Computed values

1. InAl5SbAs5 in No. 156: SevenNet-0 (machine-learned potential) unit cell volume (Z = 1) 307.6 Å³
2. Ni6TiSi3Ge in No. 38: HSEsol unit cell volume 255.0 Å³, number of atoms in the cell 22
3. PbHgSeTe in R3m: PBE unit cell volume (hexagonal axes) 358.5 Å³, number of atoms in the cell 12
4. Cu6TiVSe8 in P-4m2: r2SCAN unit cell volume (16 atoms) 354.7 Å³
5. Zr4C3N in No. 166: PBE unit cell volume (hexagonal axes) 308.7 Å³, number of formula units Z 3
6. Ag16Cd7Ge8TcTe8Se24 in Cm: r2SCAN unit cell volume (128 atoms) 3547 Å³
7. Li4MgPdHg2 in No. 139: r2SCAN unit cell volume 261.4 Å³, number of atoms in the cell 16
8. InGaTe2 in No. 160: LDA unit cell volume (hexagonal axes) 378.8 Å³, number of formula units Z 3
9. NiRuTe4 in No. 14: r²SCAN+rVV10 unit cell volume 268.2 Å³, number of atoms in the cell 12
10. V2In in No. 63: TM (remark: doubtful: the cell isn't fully relaxed) unit cell volume (12 atoms) 187.6 Å³, volume per atom 15.63 Å³
11. Cd4Zn2S3Se3 in No. 164: r2SCAN unit cell volume 243.1 Å³, number of atoms in the cell 12
12. Ba2SrCaAu in No. 123: r2SCAN unit cell volume 249.3 Å³, number of atoms in the cell 5
13. Ti3Rh5 in No. 123: SevenNet-l3i5 (machine-learned potential) (remark: doubtful: it relaxed to a cell whose proportions differ from the given one's by over 8%) unit cell volume (8 atoms) 118.9 Å³
14. CaMgLaWO6 in Cm: r²SCAN+D3(BJ) unit cell volume 266.1 Å³, number of atoms in the cell 20
15. Ca3RhPd2 in No. 65: r2SCAN unit cell volume 498.2 Å³, number of atoms in the cell 24, volume per atom 20.76 Å³
16. CrWCl6F in No. 131: r²SCAN+U unit cell volume (Z = 2) 440.3 Å³
17. LaSbS2Br2 in No. 14: vdW-DF2 unit cell volume 1521 Å³, number of formula units Z 8
18. NiHf2N3 in No. 12: r2SCAN unit cell volume (Z = 4) 305.3 Å³, volume per atom 12.72 Å³
19. Ba2Zn4BiP3 in No. 21: HSEsol unit cell volume 435.6 Å³, number of atoms in the cell 20
20. TeO3 in R-3c: LDA unit cell volume (hexagonal axes) 272.3 Å³, number of formula units Z 6, volume per atom 11.35 Å³
21. Li3SeS2 in P4/mmm: PBEsol unit cell volume 93.08 Å³, number of atoms in the cell 6
22. BeHgGeTe4 in No. 82: r²SCAN0 unit cell volume 421.2 Å³, number of atoms in the cell 14
23. MgZnGeS4 in No. 82: HSE06 unit cell volume (Z = 2) 307.4 Å³
24. rhombohedral Bi in R-3m: HSE06 unit cell volume (hexagonal axes) 215.8 Å³, number of atoms in the cell 6, volume per atom 35.96 Å³
25. TiNiSi in No. 189: PBEsol unit cell volume (9 atoms) 115.8 Å³
26. Heusler TiCo2Sn in No. 225: r2SCAN unit cell volume 222.6 Å³, number of atoms in the cell 16
27. silver(I) orthoborate in No. 155: r2SCAN unit cell volume (hexagonal axes, Z = 3) 280.0 Å³, volume per atom 13.34 Å³
28. TiPdSi2 in P21/m: WC unit cell volume (8 atoms) 118.6 Å³
29. rock-salt zinc monoxide: rVV10 unit cell volume (8 atoms) 82.33 Å³, volume per atom 10.29 Å³
30. Ba3O2Se in No. 164: HSE06 unit cell volume (6 atoms) 152.5 Å³, volume per atom 25.42 Å³
31. Gd2AsI2 in No. 164: r²SCAN+rVV10 unit cell volume 161.4 Å³, number of formula units Z 1
32. MgSnS2 in No. 186: r²SCAN+rVV10+SOC unit cell volume (8 atoms) 199.0 Å³